Ba<sub>6</sub>Au<sub>3</sub>P (barium gold phosphide) (P2<sub>1</sub>/c) by r²SCAN -> P-site V<sub>zz</sub> -1.07 ×10²¹ V/m², P-site field-gradient asymmetry parameter 0.14
Ba1 Ge2 P2 (P4<sub>2</sub>mc) by r²SCAN -> P-site V<sub>zz</sub> -8.41 ×10²¹ V/m², P-site field-gradient asymmetry parameter 0.63
intermetallic La<sub>12</sub>Fe<sub>6</sub>Bi (Im-3) by r²SCAN -> La-site V<sub>zz</sub> -11.0 ×10²¹ V/m², La-site field-gradient asymmetry parameter 0.16, La quadrupolar coupling constant C<sub>Q</sub> (absolute value) 54.8 MHz, La NQR frequency ν<sub>NQR</sub> (highest line) 11.7 MHz, Fe-site V<sub>zz</sub> -4.63 ×10²¹ V/m², Fe-site field-gradient asymmetry parameter 0.83
rhombohedral NdAlO<sub>3</sub> by r²SCAN -> Al-site V<sub>zz</sub> 0.189 ×10²¹ V/m², Al-site field-gradient asymmetry parameter 0.00, Al quadrupolar coupling constant C<sub>Q</sub> (absolute value) 0.668 MHz, Al NQR frequency ν<sub>NQR</sub> (highest line) 0.201 MHz, O-site V<sub>zz</sub> 2.07 ×10²¹ V/m², O-site field-gradient asymmetry parameter 0.53